With r2SCAN, we obtain for CaB2C2 [I4/mcm, tetragonal] an atomic volume of 10.5 Å³ per atom.
With r2SCAN, we obtain for Au4CoSn2S7 [C2] (remark: not the ground state) an atomic volume of 24.5 Å³ per atom.